Calculated properties

Within r2SCAN, Ca2 Ir1 Si1 (Amm2) is found to have a Fermi-level DOS projected onto Ca 3d orbitals (per eV per Ca atom) of 0.25, a Fermi-level DOS projected onto Ir 5d orbitals (per eV per Ir atom) of 0.43 and a Fermi-level DOS projected onto Si 3p orbitals (per eV per Si atom) of 0.50.
Bi1 Cr1 Ga1 O5 (C2/c) was studied in r2SCAN+U, where its modulus of the gallium nuclear quadrupole coupling e²Qq/h equals 14.0 MHz, its highest Ga NQR frequency equals 7.04 MHz, its EFG Vzz (Cr) equals -3.33 ×10²¹ V/m², its EFG asymmetry (Cr) equals 0.75, its modulus of the chromium nuclear quadrupole coupling e²Qq/h equals 12.1 MHz and its highest Cr NQR frequency equals 6.57 MHz.